Compound & Symmetry & Method & Cell volume [Å³] & Number of formula units Z & Volume per atom [Å³] \\
\hline
Zr2TiS4Se2 & Cm & HSE06+D3 & 412.3 & 2 & 22.90 \\